Simulation summary

crystal & space group & functional & E_above_hull [meV atom⁻¹] & energy of cohesion [eV per atom] & DOS at the Fermi level [per eV per atom] & unrenormalised electronic heat capacity coefficient [mJ/(mol K²)] & mass density [g/cm^3] & ΔHf (incl. SOC) [eV per atom] \\
\hline
Sr3HfRuO7 & No. 107 & r2SCAN meta-GGA & 44 & 6.01 & 0.22 & 6.2 & 6.50 & -2.853 \\
Pu2C2Br & No. 15 & r2SCAN meta-GGA & 0.0 & 5.47 & 0.78 & 9.20 & 10.26 & -0.847 \\